First-principles data

r²SCAN gives YGa3O6 (C2/c) a crystallographic density Dx of 5.68 g/cm³, a formation energy ΔEcp relative to the most competing phases of 36 meV/atom and an E_coh per atom of 5.51 eV/atom. r²SCAN gives SrBi(CO3)2 (C2/c) a hyperbolic spectral bandwidth Δ(ħω) of 2.28 eV and a mean imaginary part of the interband dielectric function from 800 to 2500 nm of 0.05.